Computed values

CuHg2AlTe4 (Pmn21), at a temperature of 300 K by r2SCAN+rVV10 => lattice thermal conductivity (a) 1.4 W/(m K), lattice thermal conductivity (b) 0.81 W/(m K), lattice thermal conductivity (c) 1.0 W/(m K)
Ca2TiPt4Si3 (P-4m2) by r2SCAN => reflectance (450 nm) 46 %, reflectance (550 nm) 47 %, reflectance (633 nm) 49 %, reflectance (650 nm) 48 %
C2H9BKN (P21/c), vacant hydrogen site, 4e (0.1, 0.54, 0.23), μi from equilibrium with the host's decomposition phases by r2SCAN+rVV10 with HSE06 band edges (remark: further charges may be stable) => formation energy with Fermi level in mid gap 1.45 eV
SrZnGe2O6 (R-3) by MACE-MPA-0 (machine-learned potential) (remark: without LO-TO splitting) => highest zone-center phonon 610 cm⁻¹
NiBiNO (P4/nmm), under an applied pressure of 3 GPa by N12 => volume 12.7 Å³ per atom
MoFe4Al3 (P4/mmm) by r2SCAN => formation energy -0.14 eV per atom
Na3Pa2TaN6 (C2/m) by r2SCAN => electron mass (at 9° from the normal to the bc plane) 0.83 m_e, electron mass (along b) 0.89 m_e, electron mass (at 9° from c) 10 m_e
CaNiCu2Ga4 (R-3m) by r2SCAN => reflectance (450 nm) 51 %, reflectance (550 nm) 48 %, reflectance (633 nm) 57 %, reflectance (650 nm) 60 %
Zr2Au3 (P4/nmm) by r2SCAN => lowest optical phonon at the zone centre (negative if imaginary) 41.92 cm⁻¹
Sr2CuAsN (P21/m) by r2SCAN => shear modulus 32.1 GPa, Young's modulus 81.8 GPa, Poisson ratio 0.27, density 4.96 g/cm³, hydrostatic bulk modulus 59.6 GPa, universal anisotropy index 0.12
Sb2O2Se (I4/mmm) by MS2 => volume 16.5 Å³ per atom
GeSiC2 (P-6m2), uniaxially strained by +0.5% along [11-20] by PBEsol on HSE06 bands + SOC => electron mobility at 300 K (mean over directions) 182.2 cm²/(V s), electron mobility at 300 K (along the stress) 243.8 cm²/(V s), electron mobility at 300 K (across the stress, on average) 151.4 cm²/(V s), hole mobility at 300 K (mean over directions) 65.13 cm²/(V s), hole mobility at 300 K (along the stress) 91.92 cm²/(V s), hole mobility at 300 K (across the stress, on average) 51.73 cm²/(V s)
HgCdTe2 (P3m1) by r2SCAN+rVV10 => electron effective mass 0.04 electron masses
InP3O9 (Cc), at 600 K by r2SCAN => lattice thermal conductivity within one 100 nm grain (a) 1.2 W/(m K), lattice thermal conductivity within one 100 nm grain (b) 1.1 W/(m K), lattice thermal conductivity within one 100 nm grain (c) 1.3 W/(m K)
WPt3Cu2 (P4/mmm) by EAM (force field) (remark: doubtful: it relaxed to a cell whose proportions differ from the given one's by over 8%) => elastic constant C44 75.90 GPa, Poisson's ratio (Hill average) 0.378, longitudinal speed of sound in a polycrystal 3.840 km/s, transverse speed of sound in a polycrystal 1.701 km/s, elastic Debye temperature 236.7 K
BaSeF6 (R-3m) by r2SCAN => gap slope with pressure -5.8 meV/GPa, computed gap slope with log volume 0.32 eV, computed least direct gap slope with log volume 0.34 eV, hydrostatic bulk modulus 55.4 GPa
Ta3C (R-3m) by r2SCAN => unscreened plasma energy of free electrons 4.14 eV, least unscreened plasma energy over polarisations 2.94 eV, sunlight absorbed by an opaque piece 43 %, daylight through a 10 nm film 25 %, width of hyperbolic range 0.00 eV
NiCrF5 (C2/c) by HSE06 => density 3.910 g/cm³, mean distance to the nearest neighbour 1.903 Å, lattice constant a 8.431 Å, lattice constant b 6.288 Å, lattice constant c 7.330 Å, β of the conventional cell 115.9 °
Cu2Ga2TeS3 (C2), self-trapped hole polaron by r2SCAN (remark: no self-trapped carrier was found) => trapping energy 0.00 eV
BaAl(BO3)F2 (barium aluminum borate difluoride) (P63/m) by r2SCAN => bulk modulus 79 GPa
SrCu3O4 (Pm-3n) by r2SCAN => nearest neighbours (Cu–O) 2.00 Å, nearest neighbours (Sr–O) 2.45 Å
FePdSb4 (P2/m) by r2SCAN => electrons per atom (filled shells, Fe 3d) 7.0, band centre from the Fermi level (filled shells, Fe 3d) -2.05 eV, electrons per atom (filled shells, Pd 4d) 9.2, band centre from the Fermi level (filled shells, Pd 4d) -4.00 eV, electrons per atom (filled shells, Sb 5s) 1.7, band centre from the Fermi level (filled shells, Sb 5s) -9.49 eV
GeAs4Se7 (P-3m1), hole-type charge carriers by HSE06 + SOC => Seebeck coefficient at 300 K (doping 1e+18 per cm³) 591 μV/K, Seebeck coefficient at 300 K (doping 1e+19 per cm³) 393 μV/K, Seebeck coefficient at 300 K (doping 1e+20 per cm³) 201 μV/K
BeCaO2 (I-42d) by RS-DDH => computed smallest direct gap 7.606 eV
ZrCo3Ge3 (Fmm2), no spin by r2SCAN => formation energy -0.26 eV per atom
Cs4Mg3H10 (Cmce), hole-type charge carriers by r2SCAN + SOC => Seebeck coefficient at 300 K (doping 1e+18 per cm³) 652 μV/K, Seebeck coefficient at 300 K (doping 1e+19 per cm³) 454 μV/K, Seebeck coefficient at 300 K (doping 1e+20 per cm³) 260 μV/K, Seebeck coefficient at 300 K (doping 1e+21 per cm³) 99 μV/K
Fr2NaGdI6 (Fm-3m) by r2SCAN + SOC => orbital moments (spins along a, Gd) 0.023 μB
Cd4Zn2Se2Te3S (P1), +1% isotropic strain within the (100) plane by HSE06 => computed smallest direct gap 1.610 eV, energy relative to the unstrained cell 1.653 meV/atom, mean in-plane stress, positive in tension 0.892 GPa
Ti2SnS3Se3 (P3m1) by HSE06 (remark: doubtful) => computed smallest direct gap 0.539 eV
InSbSSe2, neutral selenium-on-indium antisite defect in a sheet, 35-atom host supercell by r2SCAN => height between the outermost atoms 6.557 Å, mean outward shift of the defect site's first shell of neighbours 0.170 Å, largest shift of a host atom 0.240 Å
Sr6CaZr(BO3)6 (R-3), lithium incorporated on the calcium sublattice, in the growth limit that most favours this defect by r2SCAN with HSE06 band edges (remark: further charges may be stable) => formation energy with Fermi level in mid gap 0.48 eV
Hf(HPO3)2 (P-3) by r2SCAN+rVV10 => hole mass (in the ab plane) 2.5 m_e, hole mass (along c) 8.6 m_e